As3B2Ga [I-4m2] / DFT-r2SCAN / unit-cell volume (Z = 2): 197.2 Å³
Ni8U [I4/mmm] / DFT-r2SCAN / cell volume V: 209.5 Å³ / number of atoms in the cell: 18
Cs2I6U [P-3m1] / DFT-r2SCAN / conventional cell volume: 432.3 Å³ / number of formula units Z: 1
Rh3Sc2Ti [Cmmm] / DFT-PBEsol / cell volume (12 atoms): 187.3 Å³
N4Si2Ti [Fd-3m] / DFT-r2SCAN / volume of the unit cell (56 atoms): 513.5 Å³
Li7ZnP [P3m1] / DFT-r2SCAN / unit cell volume (Z = 1): 132.4 Å³
AgBiSe3Sr [P21/m] / DFT-PBEsol / unit-cell volume (12 atoms): 317.8 Å³
Ag23HgO32P7Pb [P1] / r2SCANh / volume of the unit cell: 889.0 Å³ / number of atoms in the cell: 64
ordered HgS0.25Se0.75 [P3m1] / Stillinger-Weber (force field) / unit cell volume: 218.6 Å³ / number of atoms in the cell: 8
S4Sn3Te2 [P-3m1] / r2SCAN+rVV10 / conventional cell volume: 234.5 Å³ / number of formula units Z: 1
AlIn2MnSr [P4/mmm] / rMS-RPBEl (remark: not the ground state; doubtful) / conventional cell volume (Z = 1): 120.3 Å³
Ni2In [Cmcm] / DFT-PBEsol / unit-cell volume: 160.0 Å³ / number of atoms in the cell: 12 / volume per atom: 13.34 Å³